crystal  space group  theory  Bader volume averaged over Mg sites [Å³]  Bader volume averaged over V sites [Å³]  Bader volume averaged over O sites [Å³]
MgO4V2  P1  r2SCAN+U  4.6  8.5  13.2